DFT results

At the r2SCAN+rVV10 level, the I4/mcm Zr2Ni(110)/P6_3/mmc MoSe2(0001) interface shows a shortest distance across of 2.68 Å and an interface dipole of -1.02 eV.
At the r2SCAN+rVV10 level, the I4_1/amd Sn(101)/I4_1/a NbO2(100) interface shows a shortest distance across of 2.14 Å and an interface dipole of 0.34 eV.
At the r2SCAN+rVV10 level, the P4/nmm SnO(001)/Fd-3m C(100) interface shows a shortest distance across of 2.17 Å.
According to r2SCAN+rVV10, the P6_3/m Si3N4(0001)/Fd-3m C(111) interface has a shortest distance across of 1.53 Å.
According to r2SCAN+rVV10, the P-3m1 NiTe2(0001)/Fm-3m CdO(100) interface has a shortest distance across of 2.99 Å and an interface dipole of 0.0426 eV.
According to r2SCAN+rVV10, the I4/m Hf5Te4(110)/I4/m CsAgO(110) interface has a shortest distance across of 1.89 Å and an interface dipole of 1.98 eV.
At the r2SCAN+rVV10 level, Pm-3m PdCu3(110) on Cm AlGa3N4(010) [wurtzite (11-20)] shows a shortest distance across of 1.94 Å and an interface dipole of -0.193 eV.
According to r2SCAN+rVV10, the I4_1md NbP(103)/R-3m CdCl2(0001) interface has a shortest distance across of 3.46 Å and an interface dipole of 0.28 eV.
At the r2SCAN+rVV10 level, the Fm-3m La(100)/F-43m BN(100) interface, lattice match 2 shows a shortest distance across of 2.73 Å.
At the r2SCAN+rVV10 level, the I4/mmm TaNi2(112)/Pnma GeS(100) interface shows a shortest distance across of 2.16 Å and an interface dipole of -0.41 eV.
At the r2SCAN+rVV10 level, P63/mmc NbSe2(0001) on Pnma CuSbS2(001) shows a shortest distance across of 3.21 Å and an interface dipole of 1.34 eV.
According to r2SCAN+rVV10, the Fm-3m Pb(100)/F-43m BAs(110) interface has a shortest distance across of 2.51 Å and an interface dipole of -1.43 eV.
At the r2SCAN+rVV10 level, the P4_2/mnm MoO2(101)/P-43m Cu3TaS4(110) interface shows a shortest distance across of 1.87 Å and an interface dipole of -0.446 eV.
According to r2SCAN+rVV10, the Pm-3m LaPd3(100)/Pnma SrCaGe(001) interface, lattice match 3 has a shortest distance across of 2.46 Å and an interface dipole of 2.31 eV.
According to r2SCAN+rVV10, the Ia-3 In2O3(100)/P-31m SrSb2O6(10-12) interface has a shortest distance across of 1.95 Å.
According to r2SCAN+rVV10, F-43m ZnTe(100) on F-43m GaSb(100), fit 2 has a shortest distance across of 2.58 Å.
According to r2SCAN+rVV10, P41212 SiO2(100) on Ibam Na3AgO2(112) has a shortest distance across of 1.59 Å.
According to r2SCAN+rVV10, the Fm-3m LaS(100)/P2_1/c As2S3(010) interface has a shortest distance across of 2.76 Å and an interface dipole of -3.08 eV.
According to r2SCAN+rVV10, P63/mcm Ti5Si3(10-10) on F-43m InP(110) has a shortest distance across of 2.43 Å and an interface dipole of -0.71 eV.
At the r2SCAN+rVV10 level, the Pmmn Cu3Sn(100)/I-42m Cu2CdGeTe4(110) interface shows a shortest distance across of 2.36 Å and an interface dipole of -0.222 eV.
According to r2SCAN+rVV10, the Fm-3m Ni(111)/R-3c Ga2O3(0001) interface has a shortest distance across of 2.46 Å and an interface dipole of -0.0444 eV.
At the r2SCAN+rVV10 level, I4/mmm Pt2Si(100) on R-3c InF3(01-12) shows a shortest distance across of 1.74 Å and an interface dipole of -0.264 eV.
According to r2SCAN+rVV10, the F-43m CdTe(100)/I-42d AgInTe2(001) interface, lattice match 2 has a shortest distance across of 2.78 Å.
At the r2SCAN+rVV10 level, the P4_12_12 Ti5Si4(100)/F-43m AlSb(110) interface shows a shortest distance across of 2.50 Å and an interface dipole of -0.852 eV.
At the r2SCAN+rVV10 level, the P-62m TaN(10-11)/Fm-3m PbTe(100) interface shows a shortest distance across of 2.48 Å.
According to r2SCAN+rVV10, the Fm-3m ThN(110)/Aem2 Bi2TeO5(100) interface has a shortest distance across of 2.13 Å and an interface dipole of -0.84 eV.
According to r2SCAN+rVV10, the P6_3/mmc La(0001)/Fd-3m Si(111) interface has a shortest distance across of 3.15 Å.
According to r2SCAN+rVV10, the Fm-3m Au(111)/Pm-3m Sr3BiN(110) interface has a shortest distance across of 2.94 Å.
At the r2SCAN+rVV10 level, the Fd-3m MgAl2O4(100)/I-42d AgAlS2(101) interface shows a shortest distance across of 1.76 Å.
At the r2SCAN+rVV10 level, the P6_3/mmc Ta3AlC2(0001)/Fm-3m Rb2Te(111) interface shows a shortest distance across of 2.97 Å and an interface dipole of 4.28 eV.
According to r2SCAN+rVV10, the Im-3m Ta(111)/P-1 In4Sn3O12(001) interface has a shortest distance across of 1.96 Å and an interface dipole of -0.993 eV.
According to r2SCAN+rVV10, the I4/mmm TiAl3(001)/Cmc2_1 SrBi2Ta2O9(100) interface has a shortest distance across of 1.77 Å and an interface dipole of 1.57 eV.